{"formula": "lanthanum yttrium scandium telluride La2Y3ScTe6", "sg": "#12", "xc": "r²SCAN+rVV10", "Re ε_r at 633 nm wavelength": -1.0, "ε″(633 nm)": 3.7}
{"formula": "intermetallic NbRu3Al2", "sg": "#123", "xc": "r2SCAN meta-GGA", "average interband ε₂ between 800 and 2500 nm": 9.8}
{"formula": "intermetallic MgNi4Cu", "sg": "#216", "xc": "r2SCAN meta-GGA", "interband part of Im ε(ω) at a photon energy of 3 eV": 12, "interband part of Im ε(ω) at a photon energy of 5 eV": 7.6}
{"formula": "NaInS2", "sg": "R-3m", "xc": "r2SCAN meta-GGA", "B/G": 1.61, "longitudinal acoustic velocity [km s⁻¹]": 4.93, "sound velocity v_T (shear mode) [km s⁻¹]": 2.87, "average sound velocity [km s⁻¹]": 3.19, "characteristic Debye temperature Θ [K]": 344, "minimum lattice thermal conductivity [W/(m·K)]": 0.78}
{"formula": "Na2ScInBr6", "sg": "R3", "xc": "r²SCAN+rVV10", "average atomic basin volume of sodium from Bader analysis [Å^3]": 9.6, "average atomic basin volume of scandium from Bader analysis [Å^3]": 10.5, "average atomic basin volume of indium from Bader analysis [Å^3]": 31.1, "average atomic basin volume of bromine from Bader analysis [Å^3]": 40.5}
{"formula": "sodium iridium fluoride Na2IrF6", "sg": "#136", "xc": "r2SCAN meta-GGA", "effective DOS N_v (T = 300 K) [cm^-3]": 7.6e+20, "splitting between the top valence band and the next same-spin band [eV]": 0.00, "splitting between the highest spin-up and highest spin-down valence states [eV]": 0.30}
{"formula": "intermetallic Ga2SnBi", "sg": "#11", "xc": "r²SCAN+rVV10", "total DOS at the Fermi energy calculated with SOC [per eV per atom]": 0.45}
{"formula": "NiPdPt4", "sg": "P4/mmm", "xc": "r2SCAN meta-GGA", "elastic tensor component C11 [GPa]": 396, "elastic tensor component C12 [GPa]": 146, "elastic tensor component C13 [GPa]": 199, "elastic tensor component C33 [GPa]": 303, "elastic tensor component C44 [GPa]": 92.5, "elastic tensor component C66 [GPa]": 56.9}
{"formula": "strontium rhodium bromide Sr2Rh2Br", "sg": "#194", "xc": "r²SCAN+rVV10", "unscreened plasma frequency [eV]": 2.17, "Fermi velocity v_F (rms) [×10⁵ m/s]": 3.23, "ρ_0 × λ [×10⁻¹⁶ Ω m²]": 37.5, "smallest principal plasma frequency [eV]": 0.36, "largest intraband plasma frequency [eV]": 2.65, "figure of merit ρλ along the optimal transport axis [×10⁻¹⁶ Ω m²]": 25.2}
{"formula": "intermetallic CaCuZn", "sg": "#62", "xc": "r2SCAN meta-GGA", "⟨q_Bader⟩(Ca) [e]": 1.34, "⟨q_Bader⟩(Cu) [e]": -0.82, "⟨q_Bader⟩(Zn) [e]": -0.52}
{"formula": "intermetallic RuAl2", "sg": "#70", "case": "-2% biaxial strain in the (001) plane", "xc": "r2SCAN meta-GGA", "frequency of the lowest Γ-point optical mode (negative values denote imaginary frequencies) [1/cm]": 137.5}
{"formula": "C9H12O5", "sg": "#4", "xc": "r²SCAN+rVV10", "average atomic basin volume of carbon from Bader analysis [Å^3]": 7.2, "average atomic basin volume of hydrogen from Bader analysis [Å^3]": 6.0, "average atomic basin volume of oxygen from Bader analysis [Å^3]": 15.5}
{"formula": "Am3O3Sb", "sg": "#12", "case": "121Sb Mössbauer spectrum", "xc": "r2SCAN meta-GGA", "Sb Mössbauer shift δ (w.r.t. InSb) [mm/s]": 0.35, "Sb Mössbauer quadrupole coupling constant e²qQ [mm/s]": -8.71, "zz component of the Sb electric-field-gradient tensor in its principal axis system [×10²¹ V/m²]": 19.9, "EFG asymmetry (Sb)": 0.36}
{"formula": "intermetallic ZnAlSn", "sg": "#129", "xc": "r2SCAN meta-GGA", "maximum ρλ over the transport axes [×10⁻¹⁶ Ω m²]": 7.86}
{"formula": "lanthanum manganese ruthenium phosphide LaMnRuP2", "sg": "#119", "xc": "r2SCAN meta-GGA", "modulus of rigidity [GPa]": 52.2, "Young's modulus E [GPa]": 136, "Poisson's ratio σ": 0.30, "ρ_calc [g cm⁻³]": 6.70, "B [GPa]": 110, "A_U": 0.54}
{"formula": "intermetallic Sc4PtGa3", "sg": "#25", "xc": "r2SCAN meta-GGA", "maximum ρλ over the transport axes [×10⁻¹⁶ Ω m²]": 54.7}